We ran DFT (r2SCAN) on Cu2BaGeS4 [P3_121, #152] and found that its bulk over shear modulus is 1.87, its longitudinal sound speed is 4.92 km/s, its transverse sound speed is 2.74 km/s, its mean sound speed is 3.06 km/s, its Debye temperature is 327 K and its minimum lattice thermal conductivity is 0.75 W/(m K).
When Ba2NO6H3 [P-62m, #189] is calculated with DFT (r2SCAN), the bulk over shear modulus is 3.12, the longitudinal sound speed is 4.16 km/s, the transverse sound speed is 1.97 km/s, the mean sound speed is 2.22 km/s, the Debye temperature is 279 K and the minimum lattice thermal conductivity is 0.81 W/(m K).